Calculated properties

1. Ti2FeAu [P4/mmm]: r2SCAN+SOC m_orb(Ti) for M ∥ c -0.001 Bohr magnetons, μ_orb of Ti (spins ∥ a) -0.008 Bohr magnetons
2. PtCo2MnN [P4/mmm]: r2SCAN+SOC m_orb(Co) for M ∥ c 0.065 Bohr magnetons, m_orb(Pt) for M ∥ c 0.074 Bohr magnetons, m_orb(N) for M ∥ c 0.003 Bohr magnetons
3. Pd9V2Sb [P4/mmm]: r2SCAN+SOC m_orb(V) for M ∥ c -0.009 Bohr magnetons, m_orb(Sb) for M ∥ c 0.003 Bohr magnetons, μ_orb of V (spins ∥ a) -0.002 Bohr magnetons, μ_orb of Sb (spins ∥ a) 0.000 Bohr magnetons
4. MnTi2SbO8 [Cmmm]: r2SCAN+SOC orbital moment μ_L of Mn for spins parallel to [0.03 1 0] -0.026 Bohr magnetons
5. cobalt ditelluride (CoTe2) [Pa-3]: r2SCAN+SOC μ_orb of Co (spins ∥ a) 0.066 Bohr magnetons, μ_orb of Te (spins ∥ a) 0.009 Bohr magnetons
6. VNi2Pt2 [C2/m]: r2SCAN+SOC orbital magnetic moment of platinum with spins along the b axis 0.028 Bohr magnetons
7. CoMn3As2 [P-4m2]: r2SCAN+SOC m_orb(Co) for M ∥ c 0.048 Bohr magnetons, μ_orb of Co (spins ∥ a) 0.073 Bohr magnetons
8. NiCo14Cr [P4/mmm]: r2SCAN+SOC m_orb(Cr) for M ∥ c -0.006 Bohr magnetons, μ_orb of Cr (spins ∥ a) -0.002 Bohr magnetons, μ_orb of Ni (spins ∥ a) 0.044 Bohr magnetons
9. Ru5Mn [P-62m]: r2SCAN+SOC μ_orb of Mn (spins ∥ a) 0.031 Bohr magnetons
10. AuCo2Ta [P4/mmm]: r2SCAN+SOC m_orb(Co) for M ∥ c 0.071 Bohr magnetons, μ_orb of Co (spins ∥ a) 0.059 Bohr magnetons
11. CrNiN2 [I-42d]: r2SCAN+SOC m_orb(Ni) for M ∥ c 0.060 Bohr magnetons, m_orb(Cr) for M ∥ c -0.014 Bohr magnetons, μ_orb of Ni (spins ∥ a) 0.060 Bohr magnetons, μ_orb of Cr (spins ∥ a) -0.011 Bohr magnetons
12. Ga2Co2CaB [P4/mmm]: r2SCAN+SOC μ_orb of Co (spins ∥ a) 0.020 Bohr magnetons, μ_orb of B (spins ∥ a) 0.001 Bohr magnetons
13. B20 iron germanide [P213]: r2SCAN+SOC m_orb(Fe) for M ∥ c 0.050 Bohr magnetons
14. Ir2MnAl [P4/mmm]: r2SCAN+SOC orbital moment μ_L of Mn with magnetisation parallel to [1 −1 0] 0.050 Bohr magnetons, orbital moment μ_L of Mn with magnetisation parallel to [110] 0.050 Bohr magnetons